Calculated properties

Q: What does r²SCAN+rVV10 give for Y(NH3)5(BH4)3 (space group #173)?
A: The principal component of the electric field gradient at the yttrium site is -6.23 ×10²¹ V/m², the ηQ(Y) is 0.00, the principal component of the electric field gradient at the boron site is -0.51 ×10²¹ V/m², the ηQ(B) is 0.99, the B quadrupolar coupling magnitude is 0.499 MHz and the position of the highest-frequency peak in the boron NQR spectrum is 0.288 MHz.

Q: What does r²SCAN give for Ba2Pt2Ge (space group #15)?
A: The principal component of the electric field gradient at the barium site is -15.3 ×10²¹ V/m², the ηQ(Ba) is 0.90, the Ba quadrupolar coupling magnitude is 87.2 MHz, the position of the highest-frequency peak in the barium NQR spectrum is 49.2 MHz and the principal component of the electric field gradient at the germanium site is 2.28 ×10²¹ V/m².

Task: estimate the r²SCAN result for CaIrVO6 (space group C2/c).
Answer: principal component of the electric field gradient at the calcium site -2.42 ×10²¹ V/m², ηQ(Ca) 0.09, Ca quadrupolar coupling magnitude 2.39 MHz, position of the highest-frequency peak in the calcium NQR spectrum 0.512 MHz, principal component of the electric field gradient at the vanadium site 3.91 ×10²¹ V/m² and ηQ(V) 0.72

Q: What does r²SCAN+rVV10 give for Ba3As2 (space group #167)?
A: The principal component of the electric field gradient at the barium site is 14.8 ×10²¹ V/m², the ηQ(Ba) is 0.32, the Ba quadrupolar coupling magnitude is 84.3 MHz, the position of the highest-frequency peak in the barium NQR spectrum is 42.8 MHz, the principal component of the electric field gradient at the arsenic site is 1.82 ×10²¹ V/m² and the ηQ(As) is 0.00.

Q: What does r²SCAN+rVV10 give for C6H8Cl2N4S2 (space group #14)?
A: The principal component of the electric field gradient at the sulfur site is 19.3 ×10²¹ V/m², the ηQ(S) is 0.78, the S quadrupolar coupling magnitude is 32.4 MHz, the position of the highest-frequency peak in the sulfur NQR spectrum is 17.7 MHz, the principal component of the electric field gradient at the chlorine site is 2.21 ×10²¹ V/m² and the ηQ(Cl) is 0.48.

Q: What does r²SCAN give for Sc2CoAl3 (space group #194)?
A: The principal component of the electric field gradient at the scandium site is 0.51 ×10²¹ V/m², the ηQ(Sc) is 0.00, the Sc quadrupolar coupling magnitude is 2.74 MHz, the position of the highest-frequency peak in the scandium NQR spectrum is 0.587 MHz, the principal component of the electric field gradient at the cobalt site is 0.83 ×10²¹ V/m² and the ηQ(Co) is 0.00.

Task: estimate the r²SCAN+U result for Dy2Co(SO4)2(TeO3)2 (space group #2).
Answer: principal component of the electric field gradient at the cobalt site 10.4 ×10²¹ V/m², ηQ(Co) 0.39, Co quadrupolar coupling magnitude 106 MHz, position of the highest-frequency peak in the cobalt NQR spectrum 22.4 MHz, principal component of the electric field gradient at the tellurium site -49.2 ×10²¹ V/m² and ηQ(Te) 0.12

Q: What does r²SCAN give for V6FeIr (space group #38)?
A: The principal component of the electric field gradient at the iron site is -2.06 ×10²¹ V/m² and the ηQ(Fe) is 0.56.

Task: estimate the r²SCAN result for TlCu2TaS4 (space group #40).
Answer: principal component of the electric field gradient at the thallium site -4.41 ×10²¹ V/m², ηQ(Tl) 0.10, principal component of the electric field gradient at the tantalum site -10.7 ×10²¹ V/m², ηQ(Ta) 0.20, Ta quadrupolar coupling magnitude 822 MHz and position of the highest-frequency peak in the tantalum NQR spectrum 175 MHz

Task: estimate the r²SCAN result for La2YSn (space group #123).
Answer: principal component of the electric field gradient at the lanthanum site 10.7 ×10²¹ V/m², ηQ(La) 0.83, La quadrupolar coupling magnitude 53.2 MHz, position of the highest-frequency peak in the lanthanum NQR spectrum 10.5 MHz, principal component of the electric field gradient at the yttrium site -0.19 ×10²¹ V/m² and ηQ(Y) 0.00

Q: What does r²SCAN give for NaAgV2O4F4 (space group #13)?
A: The principal component of the electric field gradient at the sodium site is 0.56 ×10²¹ V/m², the ηQ(Na) is 0.79, the Na quadrupolar coupling magnitude is 1.40 MHz, the position of the highest-frequency peak in the sodium NQR spectrum is 0.769 MHz, the principal component of the electric field gradient at the silver site is -2.86 ×10²¹ V/m² and the ηQ(Ag) is 0.27.

Task: estimate the r²SCAN result for FeRh6Ga (space group #12).
Answer: principal component of the electric field gradient at the iron site -0.37 ×10²¹ V/m², ηQ(Fe) 0.47, principal component of the electric field gradient at the gallium site -0.90 ×10²¹ V/m², ηQ(Ga) 0.23, Ga quadrupolar coupling magnitude 3.70 MHz and position of the highest-frequency peak in the gallium NQR spectrum 1.87 MHz

Q: What does r²SCAN give for NbNiAs2 (space group #62)?
A: The principal component of the electric field gradient at the niobium site is -3.05 ×10²¹ V/m², the ηQ(Nb) is 0.22, the Nb quadrupolar coupling magnitude is 23.6 MHz, the position of the highest-frequency peak in the niobium NQR spectrum is 3.92 MHz, the principal component of the electric field gradient at the nickel site is -2.78 ×10²¹ V/m² and the ηQ(Ni) is 0.50.

Task: estimate the r²SCAN+rVV10 result for Rb2Hg3Cl8 (space group #12).
Answer: principal component of the electric field gradient at the rubidium site 0.83 ×10²¹ V/m², ηQ(Rb) 0.44, Rb quadrupolar coupling magnitude 2.68 MHz and position of the highest-frequency peak in the rubidium NQR spectrum 1.38 MHz

Q: What does r²SCAN give for Y4PdIn3 (space group P4/mmm)?
A: The principal component of the electric field gradient at the palladium site is 2.01 ×10²¹ V/m², the ηQ(Pd) is 0.00, the Pd quadrupolar coupling magnitude is 32.0 MHz and the position of the highest-frequency peak in the palladium NQR spectrum is 9.61 MHz.

Q: What does r²SCAN+rVV10 give for InPoI (space group #14)?
A: The principal component of the electric field gradient at the iodine site is 46.6 ×10²¹ V/m², the ηQ(I) is 0.08, the I quadrupolar coupling magnitude is 775 MHz and the position of the highest-frequency peak in the iodine NQR spectrum is 232 MHz.